First-principles data

Crystal; Symmetry; Theory; Remark; ΔE_f [eV per atom]
TeAsI; C2; LAK; doubtful: it includes the strain energy of another functional's geometry; -0.04
Rb2CaThS4; P2/m; r2SCAN+rVV10; -; -2.08
ordered In0.2Ga0.6Al0.2As; Imm2; DFT (r2SCAN); -; -0.46
YCrSnO6; Cc; r2SCAN+U; -; -2.35